Computed values

r2SCAN gives AlCu2S4Sr (I-42m, no. 121) a principal component of the electric field gradient at the sulfur site of -7.68 ×10²¹ V/m², an asymmetry parameter η of the S EFG tensor of 0.67, a S quadrupolar coupling constant CQ (absolute value) of 12.9 MHz and a highest NQR transition frequency for S of 6.91 MHz.
r2SCAN predicts that ScMgCu (P-62m) has a bulk modulus of 73 GPa.
r2SCAN+U gives FeScIrO6 (P-31c) (at 600 K) a Λ_median of heat-carrying phonons of 16 nm, a κ-weighted median phonon speed of 3.2 km/s and a κ-weighted median phonon relaxation time of 4.6 ps.
PBEsol predicts that a neutral S vacancy (site 1 of 8) in HgZn7S8 (Cm) (32-atom cell, from the pure elements) has an energy of formation of 3.8 eV.
r2SCAN predicts that the Mo 3d core level of 2H-MoSe2 (reference: molybdenum, in space group 229) has a core-level binding energy referenced to the VBM of 228.23 eV, a core-level shift of 0.33 eV, a core-level shift excluding final-state screening of 0.20 eV and a core-level shift due to final-state effects of 0.13 eV.
r2SCAN predicts that the interface between Sc3Si5 and GaP(110) has a specific interfacial energy of 0.225 J/m².
r2SCAN gives Mg6Cu16Si7-type Ge7Ni16Zr6 an unscreened intraband plasma energy of 2.05 eV, a first (lowest) plasmon energy of 18.37 eV, a plasmonic FOM (−Re ε/Im ε) at 633 nm of 0.04, a total solar absorptance of an opaque surface of 43 %, a light transmittance τv of a 10 nm layer of 23 % and a ⟨ε2^inter⟩ (800–2500 nm) of 42.
r2SCAN+U gives Ce2Si2O7 (P21/c) a band gap pressure coefficient of 40.3 meV/GPa, a theoretical V(dE_g/dV) of -3.36 eV, a theoretical volume deformation potential of the minimum direct band gap of -3.38 eV, a d ln M/d ln V of 0.05 and an inverse volume compressibility of 83.4 GPa.
r2SCAN+rVV10 predicts that GaNbO3 (R-3, no. 148) has a crystal density of 4.46 g/cm^3, an energy above the convex hull of competing phases of 209 meV/atom and an energy of cohesion of 5.86 eV per atom.
r2SCAN gives FeB-type HfSi a mean onsite force constant of the hafnium atoms of 212 N/m and a mean onsite force constant of the silicon atoms of 199 N/m.
r2SCAN predicts that Mn6GeSi (P4/mmm) has an E_form of -0.2 eV per atom.
r2SCAN gives Y3Ru3Ge2Si (P-62m) a minimum Ru–Si interatomic distance of 2.48 Å, a minimum Ru–Ge interatomic distance of 2.83 Å and a minimum Y–Ge interatomic distance of 2.85 Å.
r2SCAN predicts that the (20-21) surface plane of Al3IrZr2 (P63/mmc, no. 194) has a surface energy per unit area of 1.8 J/m².
r2SCAN+U gives Ag3F6Mn (P21/c, no. 14) an E_form of -1.8 eV per atom.
r2SCAN+U ΔSCF, scaled to measurement gives Rb4Sr2ZrNbO7N (Pc) an estimated energy of the first Ce³⁺ 4f–5d absorption band of 2.22 eV.
r2SCAN+U predicts that Mn13Al4Sb2Si2O28 (C2/m) has a depth of the other spin channel's band edge below the valence band maximum of 0.01 eV and an energy of the other spin channel's band edge above the conduction band minimum of 0.03 eV.
r2SCAN predicts that GaIr3Zn2 (Cmmm, no. 65) has a resistivity–mean free path product along the worst axis of 10.1 ×10⁻¹⁶ Ω m².
r2SCAN predicts that SrPd2Zn5 (Immm) has an ωp of 5.55 eV, a square root of the mean-square Fermi velocity of 7.24 ×10⁵ m/s, a ρ0 × λ of 12.5 ×10⁻¹⁶ Ω m², a smallest intraband plasma frequency of 5.12 eV, a largest intraband plasma frequency of 5.89 eV and a ρλ product along the best axis of 10.6 ×10⁻¹⁶ Ω m².
r2SCAN+rVV10 predicts that the (103) surface plane of ordered Cd0.75Zn0.25Se (I-42m, no. 121) has a surface energy per unit area of 0.7 J/m².
r2SCAN+rVV10 gives cubic K3AuO(110) covered by cubic ZnS(110) an ideal work of separation of 1.00 J/m², a shortest nearest-neighbour distance across the interface of 1.87 Å and an interface dipole potential of 3.87 eV.
r2SCAN with HSE06 band edges gives Fe on Sn's site in MgSn2O5 (Cmcm) (remark: further charges may be stable) a number of unpaired electrons per defect of charge +1 of 3, a number of unpaired electrons per defect of charge 0 of 4 and a number of unpaired electrons per defect of charge -1 of 5.
r2SCAN+rVV10 predicts that BaCu3LaSb4Th (P1, no. 1) has a total magnetic moment per atom of 0.0 Bohr magnetons per atom.
r2SCAN+rVV10 shifted to the HSE06 gap predicts that C8H24FeN2Se10Sn4 (I-4) has a no(589 nm) of 2.54 and a nc(589 nm) of 2.43.
HSE06 predicts that Hf3Li2Mg2N6 (R-3m, no. 166) has a theoretical electronic band gap of 2.3 eV.